DFT results

Compound, Symmetry, Functional, Unit cell volume (Z = 1) [Å³]
LuInN2, P4/mmm, PBEsol+D3(BJ), 50.70